Computed values

* hexagonal ordered Ta0.5Nb0.5C in P-6m2, No. 187: PBEsol unit cell volume (4 atoms) 45.29 Å³, volume per atom 11.32 Å³